Calculated properties

| crystal | symmetry | method | conventional cell volume (Z = 4) [Å³] | volume per atom [Å³] |
|---|---|---|---|---|
| V<sub>2</sub>W | I4<sub>1</sub>/amd | GGA-PBEsol | 165.8 | 13.81 |